Calculated properties

compound  symmetry  system  theory  result
Zr5Si3 on Si(111), with segregated Ca  -  -  DFT-r2SCAN  interfacial energy γ 0.76 J/m^2
TiFeLaCaO$_{6}$  Pc, monoclinic  T = 600 K  r²SCAN+U  50% thermal conductivity accumulation frequency at 100 nm grain size 66 1/cm; 90% thermal conductivity accumulation frequency at 100 nm grain size 324 1/cm
CuSbTeSe  Pnma  temperature: 600, bands: hse06, carriers: electrons, doping: 19  strained cells' levels (r²SCAN, without spin-orbit coupling)  conduction-band deformation potential 4.2 eV
Al$_{5}$ZnSc$_{6}$  Cmmm, orthorhombic  -  DFT-r2SCAN  second-order elastic constant C$_{44}$ 96.7 GPa; second-order elastic constant C$_{55}$ 97.4 GPa; second-order elastic constant C$_{66}$ 13.5 GPa